## FeF3 (P6/mmm)
r²SCAN+U shifted to the HSE06 gap results
onset of direct absorption at 1 per μm: 5.11 eV
theoretical onset above band gap: 0.07 eV
onset of direct absorption at 10 per μm: 5.82 eV
direct absorption at 589 nm: 0.00 per μm
efficiency of an ideal solar cell 0.5 μm thick by direct absorption: 0.0 %

## KGdS2 (R-3m)
r²SCAN+rVV10 results
electron mass (in the ab plane): 0.64 m_e
electron mass (along c): 0.79 m_e